First-principles data

Li2PtH6 (Fm-3m, no. 225), holes in the valence band
functional: HSE06 with spin–orbit coupling
Seebeck coefficient S at T = 900 K and doping concentration 1e+18 cm⁻³: 823 uV/K
Seebeck coefficient S at T = 900 K and doping concentration 1e+19 cm⁻³: 625 uV/K
Seebeck coefficient S at T = 900 K and doping concentration 1e+20 cm⁻³: 426 uV/K
Seebeck coefficient S at T = 900 K and doping concentration 1e+21 cm⁻³: 228 uV/K

CsK2Sb (Fm-3m), holes
functional: HSE06 with spin–orbit coupling
Seebeck coefficient S at T = 900 K and doping concentration 1e+18 cm⁻³: 759 uV/K
Seebeck coefficient S at T = 900 K and doping concentration 1e+19 cm⁻³: 561 uV/K
Seebeck coefficient S at T = 900 K and doping concentration 1e+20 cm⁻³: 363 uV/K
Seebeck coefficient S at T = 900 K and doping concentration 1e+21 cm⁻³: 168 uV/K

ruarsite (RuAsS) (P21/c, no. 14), holes in the valence band
functional: HSE06 with spin–orbit coupling
Seebeck coefficient S at T = 900 K and doping concentration 1e+18 cm⁻³: 775 uV/K
Seebeck coefficient S at T = 900 K and doping concentration 1e+19 cm⁻³: 578 uV/K
Seebeck coefficient S at T = 900 K and doping concentration 1e+20 cm⁻³: 381 uV/K
Seebeck coefficient S at T = 900 K and doping concentration 1e+21 cm⁻³: 194 uV/K

CaLaCuSe2S (Cmcm), electrons
functional: HSE06 with spin–orbit coupling
Seebeck coefficient S at T = 900 K and doping concentration 1e+18 cm⁻³: -594 uV/K
Seebeck coefficient S at T = 900 K and doping concentration 1e+19 cm⁻³: -397 uV/K
Seebeck coefficient S at T = 900 K and doping concentration 1e+20 cm⁻³: -207 uV/K
Seebeck coefficient S at T = 900 K and doping concentration 1e+21 cm⁻³: -66 uV/K

marcasite-type RuP2 (Pnnm, no. 58), holes in the valence band
functional: r2SCAN with spin–orbit coupling
remark: The undoped crystal's own electrons and holes change the coefficient by 10 μV/K or more up to 10¹⁸ per cm³ at 600 K and up to 10¹⁹ at 900 K, and the second set's often at heavier doping and lower temperature too. Those values hang on the gap, and on giving electrons and holes the same relaxation time. r2SCAN usually makes a gap too narrow. HSE06 gives these bands a gap of 1.05 eV
Seebeck coefficient S at T = 900 K and doping concentration 1e+18 cm⁻³: 142 uV/K
Seebeck coefficient S at T = 900 K and doping concentration 1e+19 cm⁻³: 396 uV/K
Seebeck coefficient S at T = 900 K and doping concentration 1e+20 cm⁻³: 338 uV/K
Seebeck coefficient S at T = 900 K and doping concentration 1e+21 cm⁻³: 177 uV/K

HgCdTeS (R3m), electrons
functional: HSE06 with spin–orbit coupling
Seebeck coefficient S at T = 900 K and doping concentration 1e+18 cm⁻³: -36 uV/K
Seebeck coefficient S at T = 900 K and doping concentration 1e+19 cm⁻³: -90 uV/K

YSc3S6 (P21/m, no. 11), holes in the valence band
functional: HSE06 with spin–orbit coupling
Seebeck coefficient S at T = 900 K and doping concentration 1e+18 cm⁻³: 600 uV/K
Seebeck coefficient S at T = 900 K and doping concentration 1e+19 cm⁻³: 402 uV/K
Seebeck coefficient S at T = 900 K and doping concentration 1e+20 cm⁻³: 209 uV/K
Seebeck coefficient S at T = 900 K and doping concentration 1e+21 cm⁻³: 56 uV/K

BaAl2Te2Se2 (Cccm, no. 66), holes in the valence band
functional: HSE06 with spin–orbit coupling
Seebeck coefficient S at T = 900 K and doping concentration 1e+18 cm⁻³: 655 uV/K
Seebeck coefficient S at T = 900 K and doping concentration 1e+19 cm⁻³: 457 uV/K
Seebeck coefficient S at T = 900 K and doping concentration 1e+20 cm⁻³: 263 uV/K
Seebeck coefficient S at T = 900 K and doping concentration 1e+21 cm⁻³: 98 uV/K

defect zincblende Si3P4, n-type conduction
functional: r2SCAN with spin–orbit coupling
remark: The undoped crystal's own electrons and holes change the coefficient by 10 μV/K or more up to 10¹⁸ per cm³ at 600 K and up to 10¹⁹ at 900 K, and the second set's often at heavier doping and lower temperature too. Those values hang on the gap, and on giving electrons and holes the same relaxation time. r2SCAN usually makes a gap too narrow. HSE06 gives these bands a gap of 1.02 eV
Seebeck coefficient S at T = 900 K and doping concentration 1e+18 cm⁻³: -11 uV/K
Seebeck coefficient S at T = 900 K and doping concentration 1e+19 cm⁻³: -276 uV/K
Seebeck coefficient S at T = 900 K and doping concentration 1e+20 cm⁻³: -252 uV/K
Seebeck coefficient S at T = 900 K and doping concentration 1e+21 cm⁻³: -109 uV/K

AgBi2Se3Cl (P21/m, no. 11), holes in the valence band
functional: HSE06 with spin–orbit coupling
Seebeck coefficient S at T = 900 K and doping concentration 1e+18 cm⁻³: 297 uV/K
Seebeck coefficient S at T = 900 K and doping concentration 1e+19 cm⁻³: 527 uV/K
Seebeck coefficient S at T = 900 K and doping concentration 1e+20 cm⁻³: 345 uV/K
Seebeck coefficient S at T = 900 K and doping concentration 1e+21 cm⁻³: 148 uV/K

Pb3Zr2TiO9 (Cm, no. 8), holes in the valence band
functional: r2SCAN with spin–orbit coupling
Seebeck coefficient S at T = 900 K and doping concentration 1e+18 cm⁻³: 676 uV/K
Seebeck coefficient S at T = 900 K and doping concentration 1e+19 cm⁻³: 478 uV/K
Seebeck coefficient S at T = 900 K and doping concentration 1e+20 cm⁻³: 285 uV/K
Seebeck coefficient S at T = 900 K and doping concentration 1e+21 cm⁻³: 130 uV/K

Ba3(AsO4)2 (R-3m), electrons
functional: HSE06 with spin–orbit coupling
Seebeck coefficient S at T = 900 K and doping concentration 1e+18 cm⁻³: -522 uV/K
Seebeck coefficient S at T = 900 K and doping concentration 1e+19 cm⁻³: -325 uV/K
Seebeck coefficient S at T = 900 K and doping concentration 1e+20 cm⁻³: -146 uV/K

PtSi3P2 (P1), electrons
functional: r2SCAN with spin–orbit coupling
remark: The undoped crystal's own electrons and holes change the coefficient by 10 μV/K or more up to 10¹⁸ per cm³ at 900 K, and the second set's often at heavier doping and lower temperature too. Those values hang on the gap, and on giving electrons and holes the same relaxation time. r2SCAN usually makes a gap too narrow. HSE06 gives these bands a gap of 1.00 eV
Seebeck coefficient S at T = 900 K and doping concentration 1e+18 cm⁻³: -339 uV/K
Seebeck coefficient S at T = 900 K and doping concentration 1e+19 cm⁻³: -365 uV/K
Seebeck coefficient S at T = 900 K and doping concentration 1e+20 cm⁻³: -208 uV/K
Seebeck coefficient S at T = 900 K and doping concentration 1e+21 cm⁻³: -105 uV/K

elpasolite Cs2NaYF6 (Fm-3m, no. 225), holes in the valence band
functional: r2SCAN with spin–orbit coupling
remark: The holes are so heavy that they may hop rather than move in bands, which the calculation assumes
Seebeck coefficient S at T = 900 K and doping concentration 1e+18 cm⁻³: 954 uV/K
Seebeck coefficient S at T = 900 K and doping concentration 1e+19 cm⁻³: 755 uV/K
Seebeck coefficient S at T = 900 K and doping concentration 1e+20 cm⁻³: 557 uV/K
Seebeck coefficient S at T = 900 K and doping concentration 1e+21 cm⁻³: 358 uV/K

NaPt3O4 (Pm-3n, no. 223), holes in the valence band
functional: r2SCAN with spin–orbit coupling
remark: The undoped crystal's own electrons and holes change the coefficient by 10 μV/K or more up to 10²¹ per cm³ at 300 K, up to 10²¹ at 600 K and up to 10²¹ at 900 K, and the second set's often at heavier doping and lower temperature too. Those values hang on the overlap, and on giving electrons and holes the same relaxation time. r2SCAN can close a real gap
Seebeck coefficient S at T = 900 K and doping concentration 1e+18 cm⁻³: 11 uV/K
Seebeck coefficient S at T = 900 K and doping concentration 1e+19 cm⁻³: 11 uV/K
Seebeck coefficient S at T = 900 K and doping concentration 1e+20 cm⁻³: 10 uV/K
Seebeck coefficient S at T = 900 K and doping concentration 1e+21 cm⁻³: 3 uV/K

HIO3 (P212121, no. 19), n-type conduction
functional: r2SCAN with spin–orbit coupling
Seebeck coefficient S at T = 900 K and doping concentration 1e+18 cm⁻³: -695 uV/K
Seebeck coefficient S at T = 900 K and doping concentration 1e+19 cm⁻³: -497 uV/K
Seebeck coefficient S at T = 900 K and doping concentration 1e+20 cm⁻³: -301 uV/K
Seebeck coefficient S at T = 900 K and doping concentration 1e+21 cm⁻³: -131 uV/K

Zn2GeSiN4 (P21), electrons
functional: r2SCAN with spin–orbit coupling
Seebeck coefficient S at T = 900 K and doping concentration 1e+18 cm⁻³: -472 uV/K
Seebeck coefficient S at T = 900 K and doping concentration 1e+19 cm⁻³: -277 uV/K
Seebeck coefficient S at T = 900 K and doping concentration 1e+20 cm⁻³: -111 uV/K

CsAu3Se2 (P-3m1), holes
functional: r2SCAN with spin–orbit coupling
Seebeck coefficient S at T = 900 K and doping concentration 1e+18 cm⁻³: 647 uV/K
Seebeck coefficient S at T = 900 K and doping concentration 1e+19 cm⁻³: 449 uV/K
Seebeck coefficient S at T = 900 K and doping concentration 1e+20 cm⁻³: 259 uV/K
Seebeck coefficient S at T = 900 K and doping concentration 1e+21 cm⁻³: 103 uV/K

Pb2SiO4 (P-1, no. 2), holes in the valence band
functional: HSE06 with spin–orbit coupling
Seebeck coefficient S at T = 900 K and doping concentration 1e+18 cm⁻³: 711 uV/K
Seebeck coefficient S at T = 900 K and doping concentration 1e+19 cm⁻³: 513 uV/K
Seebeck coefficient S at T = 900 K and doping concentration 1e+20 cm⁻³: 315 uV/K
Seebeck coefficient S at T = 900 K and doping concentration 1e+21 cm⁻³: 121 uV/K

ScHCl (R-3m), holes
functional: HSE06 with spin–orbit coupling
Seebeck coefficient S at T = 900 K and doping concentration 1e+18 cm⁻³: -33 uV/K
Seebeck coefficient S at T = 900 K and doping concentration 1e+19 cm⁻³: -32 uV/K
Seebeck coefficient S at T = 900 K and doping concentration 1e+20 cm⁻³: -27 uV/K
Seebeck coefficient S at T = 900 K and doping concentration 1e+21 cm⁻³: 22 uV/K

BaRh2Ge2 (I4/mmm, no. 139), holes in the valence band
functional: HSE06 with spin–orbit coupling
Seebeck coefficient S at T = 900 K and doping concentration 1e+18 cm⁻³: 1 uV/K
Seebeck coefficient S at T = 900 K and doping concentration 1e+19 cm⁻³: 1 uV/K
Seebeck coefficient S at T = 900 K and doping concentration 1e+20 cm⁻³: 2 uV/K
Seebeck coefficient S at T = 900 K and doping concentration 1e+21 cm⁻³: 4 uV/K

BaAgBiTe3 (P21/m, no. 11), n-type conduction
functional: HSE06 with spin–orbit coupling
Seebeck coefficient S at T = 900 K and doping concentration 1e+18 cm⁻³: -226 uV/K
Seebeck coefficient S at T = 900 K and doping concentration 1e+19 cm⁻³: -288 uV/K
Seebeck coefficient S at T = 900 K and doping concentration 1e+20 cm⁻³: -150 uV/K
Seebeck coefficient S at T = 900 K and doping concentration 1e+21 cm⁻³: -28 uV/K

In3GaF6 (Fmmm), electrons
functional: r2SCAN with spin–orbit coupling
Seebeck coefficient S at T = 900 K and doping concentration 1e+18 cm⁻³: -683 uV/K
Seebeck coefficient S at T = 900 K and doping concentration 1e+19 cm⁻³: -488 uV/K
Seebeck coefficient S at T = 900 K and doping concentration 1e+20 cm⁻³: -293 uV/K
Seebeck coefficient S at T = 900 K and doping concentration 1e+21 cm⁻³: -112 uV/K

YbPo (Fm-3m, no. 225), holes in the valence band
functional: HSE06 with spin–orbit coupling
Seebeck coefficient S at T = 900 K and doping concentration 1e+19 cm⁻³: 236 uV/K

Bi3O4Cl (C2/c), electrons
functional: HSE06 with spin–orbit coupling
Seebeck coefficient S at T = 900 K and doping concentration 1e+18 cm⁻³: -610 uV/K
Seebeck coefficient S at T = 900 K and doping concentration 1e+19 cm⁻³: -413 uV/K
Seebeck coefficient S at T = 900 K and doping concentration 1e+20 cm⁻³: -226 uV/K
Seebeck coefficient S at T = 900 K and doping concentration 1e+21 cm⁻³: -87 uV/K

AgAsTeO6 (P-31c, no. 163), n-type conduction
functional: r2SCAN with spin–orbit coupling
remark: The undoped crystal's own electrons and holes change the coefficient by 10 μV/K or more up to 10¹⁸ per cm³ at 900 K, and the second set's often at heavier doping and lower temperature too. Those values hang on the gap, and on giving electrons and holes the same relaxation time. r2SCAN usually makes a gap too narrow. HSE06 gives these bands a gap of 2.06 eV
Seebeck coefficient S at T = 900 K and doping concentration 1e+18 cm⁻³: -358 uV/K
Seebeck coefficient S at T = 900 K and doping concentration 1e+19 cm⁻³: -307 uV/K
Seebeck coefficient S at T = 900 K and doping concentration 1e+20 cm⁻³: -136 uV/K

Ag2CdSiTeSe3 (Cm, no. 8), n-type conduction
functional: r2SCAN with spin–orbit coupling
remark: The undoped crystal's own electrons and holes change the coefficient by 10 μV/K or more up to 10¹⁸ per cm³ at 900 K, and the second set's often at heavier doping and lower temperature too. Those values hang on the gap, and on giving electrons and holes the same relaxation time. r2SCAN usually makes a gap too narrow. HSE06 gives these bands a gap of 1.20 eV
Seebeck coefficient S at T = 900 K and doping concentration 1e+18 cm⁻³: -316 uV/K
Seebeck coefficient S at T = 900 K and doping concentration 1e+19 cm⁻³: -196 uV/K
Seebeck coefficient S at T = 900 K and doping concentration 1e+20 cm⁻³: -82 uV/K

alpha-TeO2 (P41212, no. 92), n-type conduction
functional: r2SCAN with spin–orbit coupling
Seebeck coefficient S at T = 900 K and doping concentration 1e+18 cm⁻³: -776 uV/K
Seebeck coefficient S at T = 900 K and doping concentration 1e+19 cm⁻³: -578 uV/K
Seebeck coefficient S at T = 900 K and doping concentration 1e+20 cm⁻³: -380 uV/K
Seebeck coefficient S at T = 900 K and doping concentration 1e+21 cm⁻³: -184 uV/K

TlAlSe2 (I4/mcm, no. 140), holes in the valence band
functional: r2SCAN with spin–orbit coupling
remark: The undoped crystal's own electrons and holes change the coefficient by 10 μV/K or more up to 10¹⁸ per cm³ at 600 K and up to 10¹⁹ at 900 K, and the second set's often at heavier doping and lower temperature too. Those values hang on the gap, and on giving electrons and holes the same relaxation time. r2SCAN usually makes a gap too narrow. HSE06 gives these bands a gap of 0.79 eV
Seebeck coefficient S at T = 900 K and doping concentration 1e+18 cm⁻³: 48 uV/K
Seebeck coefficient S at T = 900 K and doping concentration 1e+19 cm⁻³: 404 uV/K
Seebeck coefficient S at T = 900 K and doping concentration 1e+20 cm⁻³: 242 uV/K
Seebeck coefficient S at T = 900 K and doping concentration 1e+21 cm⁻³: 76 uV/K

kalicinite (KHCO3), holes in the valence band
functional: r2SCAN with spin–orbit coupling
remark: The holes are so heavy that they may hop rather than move in bands, which the calculation assumes
Seebeck coefficient S at T = 900 K and doping concentration 1e+18 cm⁻³: 799 uV/K
Seebeck coefficient S at T = 900 K and doping concentration 1e+19 cm⁻³: 600 uV/K
Seebeck coefficient S at T = 900 K and doping concentration 1e+20 cm⁻³: 402 uV/K
Seebeck coefficient S at T = 900 K and doping concentration 1e+21 cm⁻³: 200 uV/K

K2Sn(NH2)6 (R-3), electrons
functional: r2SCAN with spin–orbit coupling
Seebeck coefficient S at T = 900 K and doping concentration 1e+18 cm⁻³: -535 uV/K
Seebeck coefficient S at T = 900 K and doping concentration 1e+19 cm⁻³: -339 uV/K
Seebeck coefficient S at T = 900 K and doping concentration 1e+20 cm⁻³: -157 uV/K

ordered In0.5Ga0.5F2 (C2/c, no. 15), holes in the valence band
functional: HSE06 with spin–orbit coupling
Seebeck coefficient S at T = 900 K and doping concentration 1e+18 cm⁻³: 671 uV/K
Seebeck coefficient S at T = 900 K and doping concentration 1e+19 cm⁻³: 473 uV/K
Seebeck coefficient S at T = 900 K and doping concentration 1e+20 cm⁻³: 276 uV/K
Seebeck coefficient S at T = 900 K and doping concentration 1e+21 cm⁻³: 92 uV/K